Calculations on cesium lead trifluoride (CsPbF$_{3}$) (#46) with GGA-PBEsol yield a computed minimum direct band gap of 3.01 eV.
Calculations on ScRh$_{2}$In (#225) with r²SCAN yield a ρ$_{calc}$ of 9.30 g/cm³, a formation energy with respect to competing phases of -45 meV/atom, a cohesive energy of 5.25 eV per atom and a DOS(E$_{F}$) of 0.16 per eV per atom.
Calculations on CaZn$_{2}$Sb$_{2}$ (#164) (-1.5% biaxial strain in the (0001) plane) with SevenNet-l3i5 (machine-learned potential) yield an energy difference ΔE with respect to the unstrained lattice of 2.646 meV/atom and a mean in-plane stress (negative in compression) of -1.079 GPa.
Calculations on Cs$_{2}$Na$_{2}$HfTe$_{4}$ (#21) with r2SCAN+rVV10 yield a net spin moment of 0.00 μ_B/atom.